First-principles data

Q: What does r2SCAN+rVV10 give for Ba2S3 [I4_1md]?
A: The density is 4.33 g/cm³, the energy above competing phases is 40 meV/atom and the cohesive energy is 4.69 eV/atom.
Measurements on it find a density of 4.13 g/cm³ (single crystal, X-ray density, X-ray diffraction).

Q: What does r2SCAN+D4 give for Mo2Li6I9Br3 [P-62m]?
A: The density is 4.48 g/cm³.